DFT results

| crystal | space group | system | method | result |
|---|---|---|---|---|
| BeCd3Se2Te2 | Cmm2 | - | PET-OMAD-S (machine-learned potential) | lowest optical phonon at the zone centre (negative if imaginary) 37.66 cm⁻¹; mean linear thermal expansion coefficient at 300 K 5.915 10⁻⁶/K; mean Grüneisen parameter at 300 K 0.624; heat capacity at constant pressure at 300 K 188.24 J/(mol K); entropy at 298.15 K 325.36 J/(mol K) |
| AlB5N6 | No. 146 | - | PBEsol | lowest optical phonon at the zone centre (negative if imaginary) 352.4 cm⁻¹; mean linear thermal expansion coefficient at 300 K 2.143 10⁻⁶/K; mean Grüneisen parameter at 300 K 0.854; heat capacity at constant pressure at 300 K 120.1 J/(mol K); entropy at 298.15 K 57.12 J/(mol K) |
| ordered Ga0.4Al0.6P | No. 5 | - | PBEsol | lowest optical phonon at the zone centre (negative if imaginary) 115.7 cm⁻¹; mean linear thermal expansion coefficient at 300 K 3.500 10⁻⁶/K; mean Grüneisen parameter at 300 K 0.526; heat capacity at constant pressure at 300 K 42.28 J/(mol K); entropy at 298.15 K 46.44 J/(mol K) |
| indium gallium aluminum arsenide In3GaAl2As6 | No. 25 | - | PET-OMAD-S (machine-learned potential) | lowest optical phonon at the zone centre (negative if imaginary) 41.71 cm⁻¹; mean linear thermal expansion coefficient at 300 K 3.550 10⁻⁶/K; mean Grüneisen parameter at 300 K 0.417; heat capacity at constant pressure at 300 K 279.2 J/(mol K); entropy at 298.15 K 426.2 J/(mol K) |
| magnesium molybdenum nitride MgMoN2 | No. 194 | external pressure of 12 GPa | PET-OMAD-S (machine-learned potential) | lowest optical phonon at the zone centre (negative if imaginary) 134.8 cm⁻¹; mean linear thermal expansion coefficient at 300 K 4.077 10⁻⁶/K; thermal expansion coefficient across the c axis at 300 K 3.736 10⁻⁶/K; thermal expansion coefficient along the c axis at 300 K 4.759 10⁻⁶/K; mean Grüneisen parameter at 300 K 1.291; heat capacity at constant pressure at 300 K 64.40 J/(mol K) |
| Al3GaPAs3 | No. 6 | - | PET-OMAD-S (machine-learned potential) | lowest optical phonon at the zone centre (negative if imaginary) 71.81 cm⁻¹; mean linear thermal expansion coefficient at 300 K 4.354 10⁻⁶/K; mean Grüneisen parameter at 300 K 0.553; heat capacity at constant pressure at 300 K 177.36 J/(mol K); entropy at 298.15 K 221.68 J/(mol K) |
| Al2B3N4As | No. 44 | - | r2SCAN | lowest optical phonon at the zone centre (negative if imaginary) 171.7 cm⁻¹; mean linear thermal expansion coefficient at 300 K 4.237 10⁻⁶/K; mean Grüneisen parameter at 300 K 1.140; heat capacity at constant pressure at 300 K 142.9 J/(mol K); entropy at 298.15 K 100.4 J/(mol K) |
| CoAl3 intermetallic | No. 63 | - | PBEsol | lowest optical phonon at the zone centre (negative if imaginary) 151.4 cm⁻¹; mean linear thermal expansion coefficient at 300 K 13.89 10⁻⁶/K; mean Grüneisen parameter at 300 K 1.935; heat capacity at constant pressure at 300 K 91.72 J/(mol K); entropy at 298.15 K 99.96 J/(mol K) |